1. Al8Cr4La (I4/mmm, No. 139): PBEsol plasma energy (carriers by spin, each) 1.4 eV, states at Fermi level (carriers by spin, each) 0.25 per eV per atom, electron phonon coupling lambda (carriers by spin, each) 0.33, transport electron phonon coupling (carriers by spin, each) 0.33